{"compound": "Zr3Pd4Bi2As2", "space_group": "No. 121", "method": "r²SCAN", "unit-cell volume (22 atoms) [Å³]": 489.3}
{"compound": "rock-salt barium sulphide", "method": "SevenNet-l3i5+D3(BJ) (machine-learned potential)", "unit-cell volume (8 atoms) [Å³]": 260.7, "volume per atom [Å³]": 32.58}
{"compound": "tricopper silicide", "space_group": "No. 194", "method": "HSE", "unit-cell volume (Z = 2) [Å³]": 96.37, "volume per atom [Å³]": 12.05}
{"compound": "AgGaSTe", "space_group": "Cc", "method": "GGA-PBEsol", "unit-cell volume [Å³]": 400.5, "number of atoms in the cell": 16}
{"compound": "CuAl2AsSe2", "space_group": "No. 119", "method": "r²SCAN", "unit-cell volume (12 atoms) [Å³]": 264.4, "volume per atom [Å³]": 22.03}
{"compound": "HfPd8", "space_group": "No. 139", "method": "MS-B86bl", "unit-cell volume (18 atoms) [Å³]": 272.7, "volume per atom [Å³]": 15.15}
{"compound": "Cu4Zn2Ge2S4Te3Se", "space_group": "No. 1", "method": "PET-OMAD-S (machine-learned potential)", "unit-cell volume [Å³]": 342.9, "number of formula units Z": 1}
{"compound": "Fr4Mg2Se3O", "space_group": "No. 8", "method": "GGA-PBEsol", "unit-cell volume (20 atoms) [Å³]": 687.2}
{"compound": "RuNiCu2", "space_group": "No. 123", "method": "PET-OMat-S (machine-learned potential)", "unit-cell volume [Å³]": 48.93, "number of formula units Z": 1}
{"compound": "GaNbO4", "space_group": "I-4", "method": "PET-MAD-S 1.6 (machine-learned potential)", "unit-cell volume [Å³]": 280.5, "number of atoms in the cell": 12}
{"compound": "Li4Zn2AlSbS8", "space_group": "C2", "method": "r2SCAN+rVV10", "unit-cell volume [Å³]": 652.5, "number of atoms in the cell": 32}
{"compound": "Pt2Si", "space_group": "P63/mmc", "method": "r2SCAN+rVV10", "unit-cell volume (Z = 2) [Å³]": 89.15}
{"compound": "InGaTe2", "space_group": "No. 187", "method": "DFT-LDA", "unit-cell volume [Å³]": 249.0, "number of formula units Z": 2, "volume per atom [Å³]": 31.13}
{"compound": "SrCd2BrCl5", "space_group": "No. 156", "method": "r2SCAN+D3", "unit-cell volume [Å³]": 247.7, "number of formula units Z": 1}
{"compound": "CsYS2", "space_group": "No. 160", "method": "r²SCAN", "unit-cell volume (hexagonal axes, Z = 3) [Å³]": 350.9}
{"compound": "Nb4GeC3", "space_group": "No. 215", "method": "DFT-LDA", "unit-cell volume (8 atoms) [Å³]": 125.4}
{"compound": "Hf2AuB2", "space_group": "No. 65", "method": "r²SCAN", "unit-cell volume (Z = 2) [Å³]": 137.3}
{"compound": "Na4Bi2HgO8", "space_group": "No. 2", "method": "r²SCAN", "unit-cell volume [Å³]": 216.9, "number of atoms in the cell": 15, "volume per atom [Å³]": 14.46}
{"compound": "PtAu4", "space_group": "No. 166", "method": "EAM (force field)", "unit-cell volume (hexagonal axes, Z = 3) [Å³]": 249.1}
{"compound": "Mo4S3Se5", "space_group": "No. 156", "method": "GFN1-xTB (tight binding)", "remark": "doubtful: it relaxed to a cell whose proportions differ from the given one's by over 8%", "unit-cell volume [Å³]": 231.9, "number of formula units Z": 1, "volume per atom [Å³]": 19.32}
{"compound": "Tl8C4Te2SeS", "space_group": "R3m", "method": "r²SCAN", "unit-cell volume (hexagonal axes) [Å³]": 1234, "number of formula units Z": 3}
{"compound": "TiSn3S3Se5", "space_group": "No. 156", "method": "MACE-MPA-0+D3(BJ) (machine-learned potential)", "unit-cell volume [Å³]": 281.2, "number of atoms in the cell": 12}
{"compound": "Na2PtI6", "space_group": "No. 148", "method": "PET-MAD-S 1.6+D3(BJ) (machine-learned potential)", "unit-cell volume (hexagonal axes, Z = 3) [Å³]": 920.8}
{"compound": "NbCu5", "space_group": "No. 65", "method": "r2SCAN+rVV10", "unit-cell volume (Z = 2) [Å³]": 150.5}
{"compound": "ScIn2Ga4AlAs8", "space_group": "No. 6", "method": "HSE", "unit-cell volume [Å³]": 399.5, "number of formula units Z": 1}
{"compound": "ErNiSn", "space_group": "Pnma", "method": "r²SCAN", "unit-cell volume [Å³]": 236.0, "number of atoms in the cell": 12}
{"compound": "TiWGe2Si2", "space_group": "F222", "method": "AM05", "unit-cell volume (Z = 4) [Å³]": 342.2}
{"compound": "NbMo3N4", "space_group": "No. 10", "method": "GGA-PBEsol", "unit-cell volume [Å³]": 79.91, "number of formula units Z": 1}
{"compound": "PdCo3", "space_group": "P-6m2", "method": "SCAN", "unit-cell volume (Z = 1) [Å³]": 47.23, "volume per atom [Å³]": 11.81}
{"compound": "Al8NP7", "space_group": "P-4m2", "method": "r2SCAN+D4", "unit-cell volume (16 atoms) [Å³]": 299.9}
{"compound": "Li(NH3)Cl", "space_group": "Cmc21", "method": "vdW-DF-cx", "unit-cell volume [Å³]": 285.8, "number of formula units Z": 4}
{"compound": "ZrNb8", "space_group": "No. 162", "method": "r²SCAN", "unit-cell volume (9 atoms) [Å³]": 166.7}